At the r2SCAN meta-GGA level, KLi2Cu3As2 [R-3m] shows a conventional cell volume (hexagonal axes, Z = 3) of 475.2 Å³. According to DFT (PBEsol), K4Na3LiS2Se2 [Fmm2] has a conventional cell volume of 1239 Å³ and a number of formula units Z of 4. At the r2SCAN+rVV10 level, NbV2O6(PO4) [P4/n] shows a conventional cell volume of 331.8 Å³ and a number of formula units Z of 2. According to BEEF-vdW, scheelite-type hafnium germanate has a conventional cell volume (24 atoms) of 256.6 Å³. At the SevenNet-0 (machine-learned potential) level, Mg<sub>2</sub>BaP<sub>2</sub>O<sub>8</sub> [P-3] shows a conventional cell volume of 205.0 Å³ and a number of formula units Z of 1. According to SevenNet-l3i5 (machine-learned potential), W<sub>2</sub>V<sub>6</sub>Ti<sub>3</sub>Ta [R3m] has a conventional cell volume (hexagonal axes) of 560.4 Å³ and a number of formula units Z of 3. At the DFT (PBEsol) level, gallium phosphide (GaP) shows a conventional cell volume (Z = 4) of 160.5 Å³. According to r2SCAN meta-GGA, SnIF [P4/nmm] has a conventional cell volume (Z = 2) of 160.0 Å³.